DFT results

| Compound | Space group | Functional | Remark | Result |
|---|---|---|---|---|
| MgNiCo3O8 | No. 166 | r2SCAN+U | - | unit cell volume (hexagonal axes, Z = 3) 409.5 Å³ |
| Y2CoTe6 | No. 38 | r2SCAN+rVV10 | - | conventional cell volume (Z = 2) 495.5 Å³ |
| Ag3CoPd3O8 | No. 12 | r2SCAN+U | - | volume of the conventional unit cell 368.7 Å³; number of formula units Z 2 |
| In2GaTeSe2 | No. 8 | rVV10 | - | unit cell volume 744.9 Å³; number of formula units Z 4 |
| BaGa2Po4 | No. 97 | HSE06 hybrid DFT | - | unit cell volume (Z = 2) 533.0 Å³ |
| Ta3C2Si | P63/mmc | DFT (PBEsol) | - | cell volume V 151.5 Å³; number of atoms in the cell 12 |
| PtAgAu2 | No. 123 | r2SCAN meta-GGA | - | unit cell volume (Z = 1) 67.20 Å³ |
| IrOCl | No. 156 | DFT-LDA | doubtful: it relaxed to a cell whose proportions differ from the given one's by over 8% | conventional cell volume (3 atoms) 40.69 Å³ |
| NbMnRuIr | No. 216 | DFT (PBEsol) | - | unit cell volume 234.1 Å³; number of formula units Z 4 |
| K2Cu2Cl5 | No. 46 | r2SCAN+rVV10 | - | conventional cell volume (Z = 4) 876.6 Å³ |
| YNbO4 | No. 36 | HSE06 hybrid DFT | - | unit cell volume (24 atoms) 314.4 Å³ |
| Hf2TiVN | No. 123 | SevenNet-0 (machine-learned potential) | - | unit cell volume 84.09 Å³; number of atoms in the cell 5 |
| ordered BaZr0.5Ti0.5O3 | No. 25 | DFT (PBEsol) | - | unit cell volume (10 atoms) 138.5 Å³ |
| HfWSi2C4 | Cm | PET-MAD-S 1.6 (machine-learned potential) | - | conventional cell volume (16 atoms) 196.3 Å³ |
| NbPd | C2/m | DFT (PBEsol) | - | unit cell volume (8 atoms) 128.1 Å³; volume per atom 16.02 Å³ |
| Hf3S4Se2 | P3m1 | MACE-MPA-0+D3(BJ) (machine-learned potential) | - | cell volume V 201.1 Å³; number of atoms in the cell 9; volume per atom 22.35 Å³ |
| Li2AuGa | No. 216 | DFT-LDA | - | unit cell volume (16 atoms) 225.5 Å³ |
| LaPdO2 | No. 123 | r2SCAN meta-GGA | - | unit cell volume 57.40 Å³; number of formula units Z 1 |
| LaTeSO6 | No. 12 | r2SCAN+rVV10 | - | conventional cell volume 538.6 Å³; number of formula units Z 4; volume per atom 14.96 Å³ |
| zinc-blende SiGe | F-43m | MACE-MPA-0 (machine-learned potential) | - | cell volume V 173.6 Å³; number of formula units Z 4; volume per atom 21.70 Å³ |
| KAlTe2 | I4/mcm | DFT-LDA | - | unit cell volume (Z = 4) 476.2 Å³ |
| La2O2(C4O4) | C2/m | r2SCAN+rVV10 | - | volume of the unit cell 349.9 Å³; number of atoms in the cell 24 |
| Ba2Sc2Bi2As | No. 139 | r2SCAN+rVV10 | - | cell volume V (Z = 2) 462.4 Å³ |
| AlTi4W5 | No. 123 | EAM (force field) | doubtful: it relaxed to a cell whose proportions differ from the given one's by over 8% | unit cell volume (Z = 1) 165.6 Å³; volume per atom 16.56 Å³ |
| Zn2Si2BN5 | P21 | r2SCAN meta-GGA | - | unit-cell volume 185.0 Å³; number of atoms in the cell 20 |
| InAl3AsSb3 | Pm | r2SCAN+D3(BJ) | - | cell volume 229.2 Å³; number of formula units Z 1 |
| wurtzite GaAs | - | DFT (PBEsol) | - | unit cell volume (4 atoms) 90.75 Å³ |
| Cs2PbSnI5Br | Pmmm | DFT (PBEsol) | - | cell volume (Z = 1) 461.6 Å³ |
| ordered SnS1.5Te0.5 | No. 166 | DFT (PBE) | - | volume of the unit cell (hexagonal axes) 978.2 Å³; number of atoms in the cell 36 |
| Rb6Fe2O5 | No. 8 | MACE-MPA-0 (machine-learned potential) | - | cell volume (26 atoms) 625.3 Å³; volume per atom 24.05 Å³ |
| Pt5Cu3 | P4/mmm | optB88-vdW | - | volume of the conventional unit cell (8 atoms) 116.3 Å³; volume per atom 14.54 Å³ |
| ZrCo3B2 | No. 191 | SevenNet-l3i5 (machine-learned potential) | - | volume of the conventional unit cell 62.37 Å³; number of atoms in the cell 6 |